{"compound": "rubidium thallium fluoride RbTlF2", "space_group": "Pmc21", "method": "r²SCAN", "per-atom electron population of the occupied Rb(4p) states": 5.9, "centroid of the occupied Rb 4p PDOS (E_VBM = 0) [eV]": -9.32, "per-atom electron population of the occupied Tl(6s) states": 1.8, "centroid of the occupied Tl 6s PDOS (E_VBM = 0) [eV]": -3.04, "per-atom electron population of the occupied Tl(6p) states": 0.6, "centroid of the occupied Tl 6p PDOS (E_VBM = 0) [eV]": -2.92}
{"compound": "NaPr2(SO4)2F3", "space_group": "C2/c", "method": "r²SCAN", "average vibrational frequency of the sodium atoms [cm-1]": 154, "average vibrational frequency of the praseodymium atoms [cm-1]": 142, "average vibrational frequency of the sulfur atoms [cm-1]": 694, "average vibrational frequency of the oxygen atoms [cm-1]": 511, "average vibrational frequency of the fluorine atoms [cm-1]": 283}
{"compound": "strontium zirconium oxide Sr2Zr7O16", "space_group": "R-3", "system": "hole carriers", "method": "HSE06 with spin–orbit coupling", "Seebeck coefficient at 300 K and a carrier concentration of 1e+18 cm⁻³ [μV/K]": 652, "Seebeck coefficient at 300 K and a carrier concentration of 1e+19 cm⁻³ [μV/K]": 454, "Seebeck coefficient at 300 K and a carrier concentration of 1e+20 cm⁻³ [μV/K]": 257, "Seebeck coefficient at 300 K and a carrier concentration of 1e+21 cm⁻³ [μV/K]": 74}
{"compound": "hexagonal La2O3", "system": "aluminum on the lanthanum site (Al_La)", "method": "HSE", "transition level ε(+1/0) measured from the VBM [eV]": 0.71, "donor ionization energy (+1/0) [eV]": 4.59, "acceptor ionization energy (0/−1) [eV]": 4.83, "transition level ε(0/−1) measured down from the CBM [eV]": 0.47}
{"compound": "C12H19Cl3O3Si2", "space_group": "P-1", "method": "r²SCAN+rVV10", "per-atom electron population of the occupied O(2p) states": 4.1, "centroid of the occupied O 2p PDOS (E_VBM = 0) [eV]": -4.68, "per-atom electron population of the occupied Cl(3p) states": 5.3, "centroid of the occupied Cl 3p PDOS (E_VBM = 0) [eV]": -3.88}
{"compound": "CSi7", "space_group": "R3", "method": "vdW-DF3-opt1", "D(E) averaged from about 0.2 eV below to about 0.2 eV above E_F [states/eV per atom]": 0.124}
{"compound": "CsKTeF6", "space_group": "P3", "method": "HSE", "computed electronic band gap [eV]": 6.2}
{"compound": "C32H24N2O2", "space_group": "P-1", "method": "r²SCAN+rVV10", "average Bader volume per C atom [Å^3]": 10.5, "average Bader volume per H atom [Å^3]": 6.2, "average Bader volume per O atom [Å^3]": 17.0, "average Bader volume per N atom [Å^3]": 10.7}
{"compound": "TlNbV2O8", "space_group": "Pnma", "method": "r²SCAN", "per-atom electron population of the occupied Tl(6s) states": 1.9, "centroid of the occupied Tl 6s PDOS (E_VBM = 0) [eV]": -1.82, "per-atom electron population of the occupied Tl(6p) states": 0.4, "centroid of the occupied Tl 6p PDOS (E_VBM = 0) [eV]": -2.34, "per-atom electron population of the occupied Nb(4d) states": 2.4, "centroid of the occupied Nb 4d PDOS (E_VBM = 0) [eV]": -3.73}
{"compound": "La4Ir2Au5", "space_group": "P2/m", "method": "r²SCAN", "average Bader volume per La atom [Å^3]": 21.2, "average Bader volume per Ir atom [Å^3]": 23.7, "average Bader volume per Au atom [Å^3]": 27.4}
{"compound": "C16H16BrNO4", "space_group": "Cc", "method": "r²SCAN with spin–orbit coupling", "spin splitting ΔE_VB [meV]": 6, "spin splitting Δ_CB [meV]": 0.00}
{"compound": "iron tungsten oxide Fe2WO6", "space_group": "Pnnm", "method": "r²SCAN+U", "modulus of rigidity (G) [GPa]": 68.8, "E-modulus [GPa]": 177, "Poisson ratio": 0.29, "mass per unit volume [g/cm³]": 6.37, "bulk modulus of elasticity [GPa]": 125, "universal anisotropic index": 0.78}
{"compound": "Y8Pd", "space_group": "P-62m", "method": "SevenNet-l3i5 (machine-learned potential)", "E_f [eV/atom]": -0.2}
{"compound": "Ba3Si2As4", "space_group": "C2/c", "system": "hole carriers", "method": "HSE06 with spin–orbit coupling", "maximum power factor divided by relaxation time at 300 K [×10¹⁰ W/(m K² s)]": 13, "maximum power factor divided by relaxation time at 600 K [×10¹⁰ W/(m K² s)]": 21, "maximum power factor divided by relaxation time at 900 K [×10¹⁰ W/(m K² s)]": 25}
{"compound": "Mo5RuPtAl intermetallic", "space_group": "Pmm2", "method": "PET-OMat-S (machine-learned potential)", "lowest optical-branch frequency at the BZ center (negative for an imaginary mode) [cm-1]": 92.42}
{"compound": "lanthanum manganese gold carbide La2MnAuC", "space_group": "P4/mmm", "method": "r²SCAN", "Mn spin moment magnitude (with SOC) [Bohr magnetons]": 3.08}